DFT results

tetragonal LaIr2Ge2 [P4/nmm] by linear response in r²SCAN => EPC constant λ calculated with r2SCAN 0.60